According to PET-OMat-S (machine-learned potential), VCu5 [Cmmm] has a conventional cell volume of 147.8 Å³ and a number of atoms in the cell of 12.

At the HSE06 level, Ru2PdSi2 [P4/mbm] shows a volume of the conventional unit cell of 131.4 Å³, a number of formula units Z of 2 and a volume per atom of 13.14 Å³.

At the r2SCAN+rVV10 level, Ca6BeTh6F30 [R-3] shows a conventional cell volume (hexagonal axes, Z = 3) of 1771 Å³.

According to r2SCAN, Pr2C2H [C2/c] has a unit cell volume of 366.8 Å³ and a number of formula units Z of 4.

At the LDA level, gamma′-Ni3Al shows a volume of the conventional unit cell (4 atoms) of 42.00 Å³.

At the r2SCAN level, Ce2Ni12As7 [P-6] shows a cell volume V of 291.9 Å³ and a number of formula units Z of 1.

According to PBE, CoCuSi2 [Pmc21] has a volume of the conventional unit cell (8 atoms) of 101.5 Å³.

At the SevenNet-0 (machine-learned potential) level, CoPt5Zn4 [P4/mmm] shows a unit cell volume (10 atoms) of 145.8 Å³.

According to r2SCAN+U, RbMnCr2O8 [P-1] has a volume of the conventional unit cell of 188.0 Å³ and a number of atoms in the cell of 12.

According to HSE06, K2SrZn2S4 [C2/m] has a cell volume V (18 atoms) of 468.6 Å³.

According to r2SCAN, zuktamrurite (FeP2) has a unit cell volume (6 atoms) of 75.48 Å³.

At the r2SCAN+U+rVV10 level, Fe(OH)3·H2O [Cc] shows a volume of the unit cell (40 atoms) of 295.2 Å³.

At the r2SCAN+U+rVV10 level, layered LiCoO2 [R-3m] shows a cell volume V (hexagonal axes) of 94.56 Å³, a number of formula units Z of 3 and a volume per atom of 7.880 Å³.

At the PBE level, Mn4Al13Ge4 [F-43m] shows a unit-cell volume of 1317 Å³, a number of atoms in the cell of 84 and a volume per atom of 15.68 Å³.

According to PBEsol, Mg2Sb [Fm-3m] has a cell volume (12 atoms) of 321.1 Å³.

According to r2SCAN, MgCdHg2Te4 [I-42m] has a cell volume of 560.0 Å³ and a number of formula units Z of 2.

At the r2SCAN+rVV10 level, K5AgCl6 [C2/m] shows a volume of the unit cell of 680.4 Å³ and a number of formula units Z of 2.

At the r2SCAN level, Li3AuO3 [P42/mnm] shows a cell volume V of 295.4 Å³ and a number of atoms in the cell of 28.

At the r2SCAN+rVV10 level, ArSe2 [P6/mmm] shows a cell volume V of 267.0 Å³, a number of formula units Z of 2 and a volume per atom of 44.50 Å³.

At the PBEsol level, Cd2AsP3 [C2] shows a volume of the conventional unit cell (12 atoms) of 268.7 Å³.

At the HSEsol level, LiCuO [I4/mmm] shows a conventional cell volume (24 atoms) of 265.4 Å³.

At the LDA level, GeSnS2Se2 [Cm] shows a volume of the conventional unit cell of 259.0 Å³ and a number of atoms in the cell of 12.

According to PBEsol, LaGaZn [C2/m] has a cell volume (Z = 4) of 259.6 Å³.

According to PBE+D3(BJ), 3R-MoSSe has a unit cell volume (hexagonal axes) of 164.8 Å³, a number of formula units Z of 3 and a volume per atom of 18.31 Å³.